Computed values

Calculations on the sodium tin sulfide Na<sub>2</sub>SnS<sub>3</sub> [C2/m] with r2SCAN+rVV10 yield a volume of the conventional unit cell (24 atoms) of 501.1 Å³ and a volume per atom of 20.88 Å³.
With PET-OMat-S (machine-learned potential), we obtain for the strontium manganese iridium phosphide SrMnIrP<sub>2</sub> [I-4m2] a unit cell volume (Z = 2) of 181.0 Å³.
With r2SCAN meta-GGA, we obtain for NiSi (nickel monosilicide) [P6/mmm] a unit cell volume of 150.0 Å³ and a number of atoms in the cell of 12.
Calculations on K<sub>3</sub>Cr<sub>2</sub>P<sub>3</sub>S<sub>12</sub> [P2<sub>1</sub>/c] with optB88-vdW (remark: it relaxed far from the starting structure) yield a cell volume (80 atoms) of 2059 Å³.